Computed values

Q: What does MACE-MPA-0 (machine-learned potential) give for Li2CdMn3O8 (space group R-3m)?
A: The unit-cell volume (hexagonal axes) is 497.2 Å³ and the number of atoms in the cell is 42.

Q: What does MACE-MPA-0 (machine-learned potential) give for Fe4Zr5Si3 (space group C2)?
A: The unit-cell volume is 429.0 Å³ and the number of formula units Z is 2.

Task: estimate the BLYP result for Cs2CdGe3S8 (space group P212121) (remark: it relaxed far from the starting structure).
Answer: unit-cell volume 1994 Å³ and number of formula units Z 4

Task: estimate the DFT-PBE result for La2Al3In (space group Pmm2).
Answer: unit-cell volume 152.8 Å³ and number of formula units Z 1

Task: estimate the DFT (r2SCAN) result for Ru3Rh (space group Imm2).
Answer: unit-cell volume (Z = 2) 108.3 Å³

Q: What does DFT-PBE give for Al4SbPAs2 (space group Pm)?
A: The unit-cell volume (8 atoms) is 194.8 Å³.

Q: What does DFT-PBEsol give for HfZrCN (space group R3m)?
A: The unit-cell volume (hexagonal axes) is 144.7 Å³ and the number of atoms in the cell is 12.

Task: estimate the PET-OMat-S (machine-learned potential) result for YAl2N3 (space group C2/c).
Answer: unit-cell volume 261.6 Å³, number of formula units Z 4 and volume per atom 10.90 Å³

Task: estimate the r²SCAN+rVV10 result for CaTe (space group P63/mmc).
Answer: unit-cell volume (Z = 2) 129.3 Å³

Q: What does DFT (r2SCAN) give for TiNbN2 (space group Imma)?
A: The unit-cell volume (Z = 8) is 324.9 Å³.

Q: What does DFT (r2SCAN) give for X1-Gd2SiO5?
A: The unit-cell volume is 414.4 Å³ and the number of atoms in the cell is 32.

Q: What does DFT (r2SCAN) give for Ca2IrH5 (space group P4/nmm)?
A: The unit-cell volume is 188.0 Å³ and the number of atoms in the cell is 16.